[r²SCAN] orthorhombic N3PSn2 [Cmc21]: volumetric mass density = 5.64 g/cm³, decomposition energy (negative if stable) = 244 meV per atom, cohesive energy (E_coh) = 4.07 eV per atom, density of states at the Fermi energy = 0.11 per eV per atom
[r2SCAN+rVV10] rhombohedral InS4Ta2 [R-3m]: volumetric mass density = 7.11 g/cm³, decomposition energy (negative if stable) = 18 meV per atom, cohesive energy (E_coh) = 5.62 eV per atom, density of states at the Fermi energy = 0.47 per eV per atom
[r2SCAN+rVV10] monoclinic AsRbSe2 [P21/c]: volumetric mass density = 3.89 g/cm³, cohesive energy (E_coh) = 3.01 eV per atom
[r²SCAN] IrO2F2 [I41md]: volumetric mass density = 6.42 g/cm³, cohesive energy (E_coh) = 3.83 eV per atom
[r²SCAN] tetragonal Ir2Mn6N [I4/mmm]: volumetric mass density = 10.32 g/cm³, cohesive energy (E_coh) = 4.70 eV per atom, density of states at the Fermi energy = 0.402 per eV per atom
[r²SCAN] half-Heusler PtSnTi: volumetric mass density = 10.13 g/cm³, decomposition energy (negative if stable) = -257 meV per atom, cohesive energy (E_coh) = 5.45 eV per atom
[PBE] cubic AsCaRh [P213]: volumetric mass density = 5.50 g/cm³, decomposition energy (negative if stable) = 30 meV per atom, cohesive energy (E_coh) = 4.37 eV per atom, density of states at the Fermi energy = 0.24 per eV per atom
[r²SCAN] tetragonal As3Lu5P [P4/nmm]: volumetric mass density = 9.30 g/cm³, decomposition energy (negative if stable) = 65 meV per atom, cohesive energy (E_coh) = 5.20 eV per atom, density of states at the Fermi energy = 0.24 per eV per atom
[r2SCAN+U] CoVAs2O6 [P4122]: volumetric mass density = 3.52 g/cm³, decomposition energy (negative if stable) = 87 meV per atom
[r²SCAN] tetragonal LiO4SrTa [P4/nmm]: volumetric mass density = 6.34 g/cm³, decomposition energy (negative if stable) = 38 meV per atom, cohesive energy (E_coh) = 6.29 eV per atom
[r2SCAN+rVV10] orthorhombic thallous chloride (TlCl) [Cmcm]: volumetric mass density = 6.78 g/cm³, decomposition energy (negative if stable) = 14 meV per atom, cohesive energy (E_coh) = 3.03 eV per atom [measured: TlCl (Pm-3m): density = 7004 kg/m³ (303 K), cohesive energy = 508 kJ/mol (heats of formation)]
[r2SCAN+rVV10] hexagonal cesium cobalt trichloride (CsCoCl3) [P63/mmc]: volumetric mass density = 3.78 g/cm³